DFT results

Formula	Symmetry	System	Functional	Frequency below which phonons contribute 50% of κL in 100 nm grains [cm⁻¹]	Frequency below which phonons contribute 90% of κL in 100 nm grains [cm⁻¹]
GeO2	Pna21	at 600 K	DFT-r2SCAN	73	218